First-principles data

compound & symmetry & case & functional & remark & result \\
\hline
NH6FeAs2O8 & P-1, No. 2 & - & r²SCAN+U shifted to the HSE06 gap & - & refractive index in the long-wavelength limit 1.75; electronic part of the relative permittivity (ε_el) 3.06; real part of the complex refractive index at 589 nm 1.78; double refraction at long wavelengths 0.074; optical anisotropy Δn (589 nm) 0.082; V_d 30 \\
cerium oxytelluride (Ce2O2Te) & P-3m1, No. 164 & - & DFT (r2SCAN) & - & highest spin magnetic moment among all atomic sites 0.954 μB \\
IrInSr2O6 & C2/m, No. 12 & - & DFT (r2SCAN) & - & Pugh ratio (K/G) 2.94; longitudinal sound velocity 5.61 km/s; shear sound velocity 2.72 km/s; v_m 3.05 km/s; Debye temperature 385 K; lower limit of lattice thermal conductivity 1.1 W m⁻¹ K⁻¹ \\
Cu2YBaGe2 & P-3m1, No. 164 & - & MS-B86bl & - & density of states N(E) averaged over approximately E_F ± 0.2 eV 0.425 states/eV per atom \\
ordered ScHf0.25Zr0.75 & Pmn21, No. 31 & - & DFT (r2SCAN) & metallic, and in good metals electrons carry most of the heat & Pugh ratio (K/G) 1.94; longitudinal sound velocity 4.79 km/s; shear sound velocity 2.65 km/s; v_m 2.95 km/s; Debye temperature 305 K; lower limit of lattice thermal conductivity 0.68 W m⁻¹ K⁻¹ \\
TiSi/3C-SiC(001) interface & - & - & DFT (r2SCAN) & - & γ_int 2.41 J/m² \\
C13H10F2N2O3 & P-1 & - & r²SCAN+rVV10 & - & nearest-neighbour H–N distance 1.02 Å; nearest-neighbour C–H distance 1.08 Å; nearest-neighbour H–O distance 1.08 Å; nearest-neighbour C–O distance 1.23 Å; nearest-neighbour C–N distance 1.33 Å; nearest-neighbour C–F distance 1.34 Å \\
VCaS3 & Pnma, No. 62 & - & HSEsol & - & magnetic moment 0.2 μ_B/atom \\
a-Se56S31As13 & - & - & r²SCAN+rVV10 & a learned potential made the glass & harmonic heat capacity at 500 K 0.380 J g⁻¹ K⁻¹; harmonic heat capacity at 600 K 0.383 J g⁻¹ K⁻¹ \\
Pt3NiMg4 & I4/mmm, No. 139 & (100) slab, Pt3NiMg4 termination above Pt3NiMg4 & DFT (r2SCAN) & - & surface energy γ 1.3 J/m² \\
MnAu4Al2 & I4/mmm & - & DFT (r2SCAN) & - & atomic volume 17 A^3/atom \\
CdGaAlSSe3 & P1 & -2% biaxial strain in the (001) plane & hybrid DFT (HSE06) & - & largest Cd–ligand distance in the first coordination shell 2.640 Å; strain perpendicular to the (001) plane 2.172 % \\
Sn2Te3 & R-3m, No. 166 & atomically thin sheet, 2-layer stack & DFT (LDA) & doubtful & energy of cleavage 0.3 J/m² \\
Hf2CaSrO6 & R3, No. 146 & - & DD-RSH-CAM with spin-orbit coupling & - & calculated band gap 7.4 eV \\
Pt2NbS5Se & P3m1, No. 156 & - & r²SCAN+D3(BJ) & - & calculated density 6.828 g/cm3; mean nearest-neighbor separation 2.430 Å; lattice parameter a 3.511 Å; unit-cell parameter c 16.45 Å; mean distance between the niobium site and the 6 closest atoms 2.552 Å \\
TlAuPaTe3 & P21/m & - & r²SCAN+rVV10 & - & energy above the convex hull 27 meV/atom; atomization energy per atom 4.06 eV per atom; calculated density 8.56 g/cm3; ΔH_f (incl. SOC) -0.592 eV per atom \\